Within r2SCAN meta-GGA, YPt₃Ga₆ in #11 is found to have a conventional cell volume (Z = 2) of 349.6 Å³.
Within r2SCAN meta-GGA, Pa₅Zr in #12 is found to have a volume of the conventional unit cell of 290.4 Å³, a number of formula units Z of 2 and a volume per atom of 24.20 Å³.
Within HSE06 hybrid DFT, Ti4Nb3 in R-3m is found to have a unit cell volume (hexagonal axes, 21 atoms) of 365.5 Å³.
HfTi₂Pt₄Sb₄ in #5 was studied in r2SCAN meta-GGA, where its unit cell volume equals 480.6 Å³ and its number of formula units Z equals 2.
Within r2SCAN meta-GGA, CoPd in #141 is found to have a unit-cell volume (8 atoms) of 105.4 Å³.
Within SevenNet-0 (machine-learned potential), Co₂Ni₃Si₁₀ in #139 is found to have a cell volume V of 394.5 Å³, a number of formula units Z of 2 and a volume per atom of 13.15 Å³.
Within DFT (PBE), GdYSc2O6 in Pmc21 is found to have a unit cell volume of 276.4 Å³ and a number of formula units Z of 2.
CBr2Se4 in Pna21 was studied in r2SCAN+rVV10, where its unit cell volume (28 atoms) equals 744.9 Å³.